First-principles data

[MACE-MPA-0+D3(BJ) (machine-learned potential)] Ti₂LaKO₆ (space group I4̄2m): volume of the unit cell = 237.1 Å³, number of atoms in the cell = 20, volume per atom = 11.85 Å³
[DFT (r2SCAN)] IrNi (space group Pnma): volume of the unit cell (Z = 4) = 99.60 Å³, volume per atom = 12.45 Å³
[r²SCAN+D3(BJ)] Cd₂HgSSe₂ (space group Cm): volume of the unit cell = 329.2 Å³, number of formula units Z = 2
[DFT (r2SCAN)] MgSr₆Ba₁₂ (space group R3̄): volume of the unit cell (hexagonal axes) = 3569 Å³, number of formula units Z = 3